Q: What does r2SCAN+U+rVV10 give for ZrVI6 (P-31m)?
A: The valence-band hole effective mass within the ab plane is 10 m_e and the effective hole mass along the crystallographic c axis is 4.6 m_e.

Q: What does r2SCAN+rVV10 give for C₃H₁₀CdCl₃N (Pnma, orthorhombic)?
A: The hole mass along the b-axis is 5.0 m_e, the m*_h,a is 6.5 m_e and the effective hole mass along the crystallographic c axis is 12 m_e.

Task: estimate the DFT (r2SCAN) result for CsPdAlF₆ (Pnma, orthorhombic).
Answer: m*_h,a 2.5 m_e

Task: estimate the r2SCAN+rVV10 result for C₁₆H₁₁NOS (Cc, monoclinic).
Answer: effective hole mass along the crystallographic c axis 6.4 m_e and hole mass along the b-axis 8.7 m_e

Task: estimate the DFT (r2SCAN) result for LiPuClF₄ (C2/m, monoclinic).
Answer: hole mass along the b-axis 8.9 m_e, m* of holes at 6° from the c-axis 10 m_e and m_h at 6° to the (100) plane normal 44 m_e

Task: estimate the DFT (r2SCAN) result for Li₂CuSbS₄ (I-42m, tetragonal).
Answer: valence-band hole effective mass within the ab plane 1.2 m_e and effective hole mass along the crystallographic c axis 2.5 m_e

Q: What does r2SCAN+U give for Fe15O16 (P1)?
A: The hole mass along an axis tilted 6° from [11−1] is 23 m_e.

Q: What does r2SCAN+rVV10 give for ordered NaI₀.₅Cl₀.₅ (R-3m, rhombohedral)?
A: The valence-band hole effective mass within the ab plane is 1.1 m_e.

Q: What does DFT (r2SCAN) give for SrCa₂RhO₅ (Immm, orthorhombic)?
A: The hole mass along the b-axis is 4.8 m_e and the m*_h,a is 5.6 m_e.

Q: What does r2SCAN+rVV10 give for Tl3La2ScS6 (C2/m)?
A: The hole effective mass at 2 degrees from the direction perpendicular to the ab plane is 0.24 m_e, the hole effective mass m_h* at 2° from [100] is 0.61 m_e and the hole mass along the b-axis is 0.64 m_e.

Task: estimate the r2SCAN+rVV10 result for NaScPo₂ (R-3m, rhombohedral).
Answer: valence-band hole effective mass within the ab plane 0.24 m_e and effective hole mass along the crystallographic c axis 2.6 m_e

Task: estimate the DFT (r2SCAN) result for Sr2InTaO6 (I4/m).
Answer: valence-band hole effective mass within the ab plane 3.7 m_e and effective hole mass along the crystallographic c axis 1.8 m_e

Q: What does DFT (r2SCAN) give for In₂BP₃O₁₂ (P6₃/m, hexagonal)?
A: The valence-band hole effective mass within the ab plane is 16 m_e and the effective hole mass along the crystallographic c axis is 7.3 m_e.

Q: What does r2SCAN+rVV10 give for NaGeSe₂ (P2/m, monoclinic)?
A: The hole mass along the b-axis is 0.27 m_e and the m*_h,a is 3.1 m_e.

Task: estimate the r2SCAN+rVV10 result for Cs₂RbMgI₅ (Immm, orthorhombic).
Answer: hole mass along the b-axis 0.47 m_e and m*_h,a 28 m_e

Q: What does DFT (r2SCAN) give for Li₄DySc₃Se₈ (R-3m, rhombohedral)?
A: The valence-band hole effective mass within the ab plane is 0.56 m_e and the effective hole mass along the crystallographic c axis is 1.2 m_e.